According to self-consistent phonons (a learned potential corrected by r2SCAN, on DFT's structure as the potential relaxed it when warm), ZnAl₂GeN₄ [Pmn2₁] (temperature: 600) has a lattice vibrational entropy at T = 600 K (SCPH, ML force field corrected to r2SCAN) of 215.2 J/(mol K), a minimum T with no imaginary phonon modes (SCPH + r²SCAN-corrected MLIP) of 0.0 K and a SCPH anharmonicity σ at T = 600 K excluding zero-point fluctuations (interatomic potential corrected to the r2SCAN level) of 0.21.